First-principles data

crystal	space group	system	method	remark	result
Fm-3m K2SiF6(110) on F-43m TiCoSb(110)	-	-	r2SCAN+rVV10	-	interfacial work of separation 0.437 J m-2; minimum atom–atom distance between film and substrate 2.20 Å; dipole-induced potential shift at the interface -2.42 eV
iron uranium selenide (FeU2Se5)	#15	-	HSE06	-	calculated direct band gap 1.23 eV
CH3N3O2S	#2	[001] axis strained by +3%, remaining dimensions unchanged	LDA	-	hole effective mass (harmonic mean over directions) 5.266 m₀
K4U3TiN8	C2	-	r²SCAN	-	n-type DOS effective mass 16 m₀; effective DOS Nc (T = 300 K) 1.6e+21 per cm³; CB1–CB2 separation within the CBM spin channel 0.00 eV; hole effective mass 41 m₀; m*_DOS,h 21 m₀; effective density of states in the valence band at room temperature 2.4e+21 per cm³
calcium copper nitride (CaCuN)	#131	point defect Cu_{i}, growth conditions most conducive to defect formation	r2SCAN with HSE06 band edges	-	defect formation energy at the valence band maximum (q = +1) 1.83 eV; defect formation energy at the valence band maximum (q = 0) 3.20 eV
cubic BeSe(110) on top of tetragonal CuGaS2(110), fit 2	-	-	r2SCAN+rVV10	-	interfacial work of separation 0.20 J m-2; d_min across the interface 2.15 Å; dipole-induced energy shift at the interface -0.05 eV
CaBiGaB2O7	#35	-	r2SCAN shifted to the HSE06 gap	-	a-axis refractive index at 589 nm 2.02; refractive index along the b axis at 589 nm 1.96; index of refraction along c at a wavelength of 589 nm 2.00
barium gold phosphide (Ba2AuP)	#160	-	r2SCAN+rVV10	-	E_hull 102 meV/atom; cohesive energy Ec 3.95 eV per atom; density ρ 5.81 g/cm^3; formation enthalpy with spin-orbit coupling -0.965 eV per atom
titanium tungsten carbide (Ti2W2C3)	#12	-	r²SCAN	-	B0 262 GPa
GdCrO3	Pnma	at 600 K	r2SCAN+U	-	κ_lat (a axis) 4.4 W m-1 K-1; b-direction phonon thermal conductivity kph 4.5 W m-1 K-1; lattice part of the thermal conductivity along c 4.7 W m-1 K-1
Cr3Si/InGaAs2(001)	-	-	r²SCAN	-	interface energy per unit area 1.95 J m-2
Sc4Pd2AgGa intermetallic	#166	-	r²SCAN	-	unscreened intraband plasma energy 4.49 eV; lowest of the three principal unscreened plasma energies 4.27 eV; energy of the lowest-lying plasmon 12.43 eV; Q_LSP (−ε′/ε″) at 633 nm 0.28; solar absorptance at zero transmittance 43 %; fraction of daylight transmitted by a 10-nm-thick film 51 %
hafnium oxide (Hf2O)	#58	-	r²SCAN	-	heat of formation -1.88 eV per atom
Cs2(N3)Cl	#127	-	r2SCAN+rVV10	-	shortest N–N bond length 1.18 Å; shortest Cs–N bond length 3.18 Å; shortest Cs–Cl bond length 3.61 Å
Sc4Te3S4	#12	using the Y4Te3S4 cell parameters	M06-HF	doubtful: a control may not isolate what it is meant to, or may not be quite as described	calculated bandgap energy 6.21 eV
bismuth copper iron oxide (Bi2CuFeO6)	#146	-	r2SCAN+U	-	effective density of states in the valence band at room temperature 2.8e+20 per cm³; E(VB) − E(VB−1) in the spin channel of the valence-band maximum 0.07 eV; E_VBM − E_VBM(opposite spin) 0.13 eV